DFT results

r2SCAN gives In2CuSn (#225) (P = 4 GPa) (remark: doubtful) an average band velocity magnitude at EF of 8.727 10⁵ m/s.
r2SCAN predicts that ZrGa2Si (#123) (lattice fixed to that of ZrGa2Al) (remark: doubtful) has an average band velocity magnitude at EF of 6.752 10⁵ m/s and a c-axis resistivity scaling figure of merit (ρ0λ) of 8.135 10⁻¹⁶ Ω m².